InSnVCl6 [P312, trigonal] by r2SCAN+U+rVV10 => electric field gradient Vzz at V 6.73 ×10²¹ V/m², asymmetry parameter η of the V EFG tensor 0.00, V quadrupolar coupling magnitude 8.46 MHz, highest ν_NQR(V) 1.81 MHz, electric field gradient Vzz at Cl -8.49 ×10²¹ V/m², asymmetry parameter η of the Cl EFG tensor 0.55
Ca2MgPd5Ga2 [P4/mbm, tetragonal] by r²SCAN => electric field gradient Vzz at Ca 1.68 ×10²¹ V/m², asymmetry parameter η of the Ca EFG tensor 0.67, Ca quadrupolar coupling magnitude 1.66 MHz, highest ν_NQR(Ca) 0.338 MHz, electric field gradient Vzz at Mg -0.38 ×10²¹ V/m², asymmetry parameter η of the Mg EFG tensor 0.00
beta-magnesium silver antimonide by r²SCAN => electric field gradient Vzz at Mg -0.11 ×10²¹ V/m², asymmetry parameter η of the Mg EFG tensor 0.00, Mg quadrupolar coupling magnitude 0.536 MHz, highest ν_NQR(Mg) 0.161 MHz, electric field gradient Vzz at Ag -1.79 ×10²¹ V/m², asymmetry parameter η of the Ag EFG tensor 0.00
La4Ir2S [C2/m, monoclinic] by r²SCAN => electric field gradient Vzz at S -1.62 ×10²¹ V/m², asymmetry parameter η of the S EFG tensor 0.56, S quadrupolar coupling magnitude 2.72 MHz, highest ν_NQR(S) 1.43 MHz
La3Ga4Cl [I4/mcm, tetragonal] by r²SCAN => electric field gradient Vzz at Ga 4.11 ×10²¹ V/m², asymmetry parameter η of the Ga EFG tensor 0.28, Ga quadrupolar coupling magnitude 17.0 MHz, highest ν_NQR(Ga) 8.61 MHz, electric field gradient Vzz at Cl -1.57 ×10²¹ V/m², asymmetry parameter η of the Cl EFG tensor 0.00
rhombohedral dysprosium oxyfluoride by r²SCAN => electric field gradient Vzz at O -0.51 ×10²¹ V/m², asymmetry parameter η of the O EFG tensor 0.00, O quadrupolar coupling magnitude 0.316 MHz, highest ν_NQR(O) 0.095 MHz, electric field gradient Vzz at F 1.03 ×10²¹ V/m², asymmetry parameter η of the F EFG tensor 0.00
BaPt2Ga2 [P21/c, monoclinic] by r²SCAN => electric field gradient Vzz at Ba 9.17 ×10²¹ V/m², asymmetry parameter η of the Ba EFG tensor 0.97, Ba quadrupolar coupling magnitude 52.3 MHz, highest ν_NQR(Ba) 30.0 MHz
ScPd8In2 [C2/m, monoclinic] by r²SCAN => electric field gradient Vzz at Sc -0.18 ×10²¹ V/m², asymmetry parameter η of the Sc EFG tensor 0.60, Sc quadrupolar coupling magnitude 0.938 MHz, highest ν_NQR(Sc) 0.193 MHz, electric field gradient Vzz at In -4.54 ×10²¹ V/m², asymmetry parameter η of the In EFG tensor 0.27
Nb5SnGe2 [I4/mcm, tetragonal] by r²SCAN => electric field gradient Vzz at Sn 5.14 ×10²¹ V/m², asymmetry parameter η of the Sn EFG tensor 0.00, electric field gradient Vzz at Ge 7.49 ×10²¹ V/m², asymmetry parameter η of the Ge EFG tensor 0.31, Ge quadrupolar coupling magnitude 35.5 MHz, highest ν_NQR(Ge) 5.87 MHz
YZrRh [Pmmn, orthorhombic] by r²SCAN => electric field gradient Vzz at Y -4.20 ×10²¹ V/m², asymmetry parameter η of the Y EFG tensor 0.21, electric field gradient Vzz at Zr 4.92 ×10²¹ V/m², asymmetry parameter η of the Zr EFG tensor 0.10, Zr quadrupolar coupling magnitude 20.9 MHz, highest ν_NQR(Zr) 6.27 MHz
Ca2CoF7 [Pnma, orthorhombic] by r2SCAN+U => electric field gradient Vzz at Co 20.4 ×10²¹ V/m², asymmetry parameter η of the Co EFG tensor 0.01, Co quadrupolar coupling magnitude 207 MHz, highest ν_NQR(Co) 44.4 MHz
Ho5NiPb3 [P63/mcm, hexagonal] by r²SCAN => electric field gradient Vzz at Ni -2.25 ×10²¹ V/m², asymmetry parameter η of the Ni EFG tensor 0.00, Ni quadrupolar coupling magnitude 8.80 MHz, highest ν_NQR(Ni) 4.40 MHz, electric field gradient Vzz at Pb 29.6 ×10²¹ V/m², asymmetry parameter η of the Pb EFG tensor 0.30
Rb2SbBr5 [I4mm] by r2SCAN+rVV10 => electric field gradient Vzz at Rb 1.19 ×10²¹ V/m², asymmetry parameter η of the Rb EFG tensor 0.20, Rb quadrupolar coupling magnitude 3.85 MHz, highest ν_NQR(Rb) 1.94 MHz, electric field gradient Vzz at Sb -16.9 ×10²¹ V/m², asymmetry parameter η of the Sb EFG tensor 0.00
NiFe2(PO4)3 [R-3c, rhombohedral] by r2SCAN+U => electric field gradient Vzz at P 1.24 ×10²¹ V/m², asymmetry parameter η of the P EFG tensor 0.11
Cs3KNa2As2 [P3m1, trigonal] by r2SCAN+rVV10 => electric field gradient Vzz at K 0.44 ×10²¹ V/m², asymmetry parameter η of the K EFG tensor 0.00, K quadrupolar coupling magnitude 0.635 MHz, highest ν_NQR(K) 0.317 MHz
WSe4Cl [P-1] by r2SCAN+rVV10 => electric field gradient Vzz at W -8.95 ×10²¹ V/m², asymmetry parameter η of the W EFG tensor 0.96, electric field gradient Vzz at Cl 15.3 ×10²¹ V/m², asymmetry parameter η of the Cl EFG tensor 0.30, Cl quadrupolar coupling magnitude 30.2 MHz, highest ν_NQR(Cl) 15.3 MHz
BaRhZn2 [Cmcm, orthorhombic] by r²SCAN => electric field gradient Vzz at Ba -10.3 ×10²¹ V/m², asymmetry parameter η of the Ba EFG tensor 0.85, Ba quadrupolar coupling magnitude 58.5 MHz, highest ν_NQR(Ba) 32.6 MHz, electric field gradient Vzz at Rh 6.91 ×10²¹ V/m², asymmetry parameter η of the Rh EFG tensor 0.19
NbCuZnGa [Pmmm, orthorhombic] by r²SCAN => electric field gradient Vzz at Ga 10.3 ×10²¹ V/m², asymmetry parameter η of the Ga EFG tensor 0.13, Ga quadrupolar coupling magnitude 42.4 MHz, highest ν_NQR(Ga) 21.3 MHz
K2Li2ThTe4 [C2/m, monoclinic] by r2SCAN+rVV10 => electric field gradient Vzz at K -0.38 ×10²¹ V/m², asymmetry parameter η of the K EFG tensor 0.45, K quadrupolar coupling magnitude 0.558 MHz, highest ν_NQR(K) 0.288 MHz, electric field gradient Vzz at Li 0.025 ×10²¹ V/m², asymmetry parameter η of the Li EFG tensor 0.98
SrMnSbF [P4/nmm, tetragonal] by r²SCAN => electric field gradient Vzz at Sr 2.89 ×10²¹ V/m², asymmetry parameter η of the Sr EFG tensor 0.00, Sr quadrupolar coupling magnitude 21.3 MHz, highest ν_NQR(Sr) 3.55 MHz, electric field gradient Vzz at Mn 0.98 ×10²¹ V/m², asymmetry parameter η of the Mn EFG tensor 0.00
MgHg(SO4)2 [C2/m, monoclinic] by r²SCAN => electric field gradient Vzz at Mg -0.77 ×10²¹ V/m², asymmetry parameter η of the Mg EFG tensor 0.48, Mg quadrupolar coupling magnitude 3.70 MHz, highest ν_NQR(Mg) 1.06 MHz, electric field gradient Vzz at S 1.77 ×10²¹ V/m²
RhPd2Pt5 [Fmmm, orthorhombic] by r²SCAN => electric field gradient Vzz at Rh -1.20 ×10²¹ V/m², electric field gradient Vzz at Pd 1.09 ×10²¹ V/m², Pd quadrupolar coupling magnitude 17.3 MHz, highest ν_NQR(Pd) 5.00 MHz
NaCuZrTe2S [C2/m] by r²SCAN => electric field gradient Vzz at Na 0.17 ×10²¹ V/m², asymmetry parameter η of the Na EFG tensor 0.70, Na quadrupolar coupling magnitude 0.416 MHz, highest ν_NQR(Na) 0.224 MHz, electric field gradient Vzz at Cu -0.66 ×10²¹ V/m², asymmetry parameter η of the Cu EFG tensor 0.92
Ca3Al4Si2 [P-62m, hexagonal] by r²SCAN => electric field gradient Vzz at Ca 1.60 ×10²¹ V/m², asymmetry parameter η of the Ca EFG tensor 0.08, Ca quadrupolar coupling magnitude 1.58 MHz, highest ν_NQR(Ca) 0.338 MHz, electric field gradient Vzz at Si -4.32 ×10²¹ V/m², asymmetry parameter η of the Si EFG tensor 0.00
MgCu2-type GdRu2 by r²SCAN => electric field gradient Vzz at Gd 0.00 ×10²¹ V/m², electric field gradient Vzz at Ru -5.46 ×10²¹ V/m², asymmetry parameter η of the Ru EFG tensor 0.00, Ru quadrupolar coupling magnitude 60.7 MHz, highest ν_NQR(Ru) 18.2 MHz
PtCuAu2 [P4mm, tetragonal] by r²SCAN => electric field gradient Vzz at Cu -0.13 ×10²¹ V/m², asymmetry parameter η of the Cu EFG tensor 0.00, Cu quadrupolar coupling magnitude 0.710 MHz, highest ν_NQR(Cu) 0.355 MHz
CrTaSe5 [P21/m, monoclinic] by r2SCAN+rVV10 => electric field gradient Vzz at Cr 2.06 ×10²¹ V/m², asymmetry parameter η of the Cr EFG tensor 0.04, Cr quadrupolar coupling magnitude 7.46 MHz, highest ν_NQR(Cr) 3.73 MHz, electric field gradient Vzz at Ta 4.87 ×10²¹ V/m², asymmetry parameter η of the Ta EFG tensor 0.20
MgAlF5·2H2O [Imma, orthorhombic] by r²SCAN => electric field gradient Vzz at Mg -0.37 ×10²¹ V/m², asymmetry parameter η of the Mg EFG tensor 0.52, Mg quadrupolar coupling magnitude 1.76 MHz, highest ν_NQR(Mg) 0.505 MHz, electric field gradient Vzz at Al 1.38 ×10²¹ V/m², asymmetry parameter η of the Al EFG tensor 0.08
Ba2NiTeO6 [R-3m, rhombohedral] by r2SCAN+U => electric field gradient Vzz at Ni 0.47 ×10²¹ V/m², asymmetry parameter η of the Ni EFG tensor 0.00, Ni quadrupolar coupling magnitude 1.86 MHz, highest ν_NQR(Ni) 0.928 MHz
La2NiAu2 [C2/m, monoclinic] by r²SCAN => electric field gradient Vzz at Ni 6.18 ×10²¹ V/m², asymmetry parameter η of the Ni EFG tensor 0.98, Ni quadrupolar coupling magnitude 24.2 MHz, highest ν_NQR(Ni) 13.9 MHz
RbNaTl2Br8 [I-4, tetragonal] by r2SCAN+rVV10 => electric field gradient Vzz at Rb 0.145 ×10²¹ V/m², asymmetry parameter η of the Rb EFG tensor 0.00, Rb quadrupolar coupling magnitude 0.470 MHz, highest ν_NQR(Rb) 0.235 MHz, electric field gradient Vzz at Na 0.22 ×10²¹ V/m², asymmetry parameter η of the Na EFG tensor 0.00
Ca3Fe2Hf2SiO12 [I41/acd, tetragonal] by r2SCAN+U => electric field gradient Vzz at Fe -5.93 ×10²¹ V/m², asymmetry parameter η of the Fe EFG tensor 0.52, electric field gradient Vzz at Hf 22.2 ×10²¹ V/m², asymmetry parameter η of the Hf EFG tensor 0.54, Hf quadrupolar coupling magnitude 1805 MHz, highest ν_NQR(Hf) 375 MHz